Calculated properties

| Compound | Space group | Theory | Result |
|---|---|---|---|
| SnCs2ClI5 | I4mm | PBE | unit-cell volume 850.2 Å³; number of formula units Z 2; volume per atom 47.23 Å³ |
| In3CuAg3 | P63/mmc | PBEsol | unit cell volume 268.1 Å³; number of atoms in the cell 14 |
| Ag2BaS2 | I4/mmm | PBEsol | volume of the unit cell 215.5 Å³; number of atoms in the cell 10 |
| SrHg2As2 | P-3m1 | SevenNet-l3i5 (machine-learned potential) | cell volume V (5 atoms) 135.4 Å³ |
| cubic yttria | Ia-3 | PBEsol, at 300 K with vibrations, on the crystal relaxed again in that | cell volume (80 atoms) 1183 Å³ |
| ReMoC2Se2 | P2/m | LDA | cell volume V (6 atoms) 89.31 Å³; volume per atom 14.88 Å³ |
| bixbyite dysprosia | - | r2SCAN0 | conventional cell volume (80 atoms) 1178 Å³ |
| SnPd3Mg2 | C2/m | r2SCAN | volume of the conventional unit cell (12 atoms) 196.6 Å³ |